Calculated properties

r2SCAN, quasi-harmonic to first order predicts that monoclinic GeSi2O6 [C2, #5] has a direction-averaged linear expansion coefficient αL(300 K) computed with the r2SCAN functional of 7.64 ppm/°C, an average linear thermal expansion coefficient from 300 to 1000 K calculated with r2SCAN of 9.4 ppm/°C, a thermodynamic Gruneisen parameter γth at T = 300 K from the r2SCAN meta-GGA of 0.46 and a constant-volume thermal pressure coefficient at 300 K from the r2SCAN functional of 0.93 MPa/K.

r2SCAN, quasi-harmonic to first order predicts that orthorhombic Zr3Cu4Si4 [Immm, #71] has a direction-averaged linear expansion coefficient αL(300 K) computed with the r2SCAN functional of 10.1 ppm/°C, an average linear thermal expansion coefficient from 300 to 1000 K calculated with r2SCAN of 10.9 ppm/°C, a thermodynamic Gruneisen parameter γth at T = 300 K from the r2SCAN meta-GGA of 1.82 and a constant-volume thermal pressure coefficient at 300 K from the r2SCAN functional of 4.62 MPa/K.

r2SCAN, quasi-harmonic to first order predicts that orthorhombic molybdenum digermanide has a direction-averaged linear expansion coefficient αL(300 K) computed with the r2SCAN functional of 7.8 ppm/°C, an average linear thermal expansion coefficient from 300 to 1000 K calculated with r2SCAN of 8.3 ppm/°C, a thermodynamic Gruneisen parameter γth at T = 300 K from the r2SCAN meta-GGA of 1.62 and a constant-volume thermal pressure coefficient at 300 K from the r2SCAN functional of 3.93 MPa/K.

r2SCAN, quasi-harmonic to first order gives rhombohedral MgZrO3 (magnesium zirconium trioxide) [R3c, #161] a direction-averaged linear expansion coefficient αL(300 K) computed with the r2SCAN functional of 7.9 ppm/°C, an average linear thermal expansion coefficient from 300 to 1000 K calculated with r2SCAN of 9.5 ppm/°C, a thermodynamic Gruneisen parameter γth at T = 300 K from the r2SCAN meta-GGA of 1.36 and a constant-volume thermal pressure coefficient at 300 K from the r2SCAN functional of 3.71 MPa/K.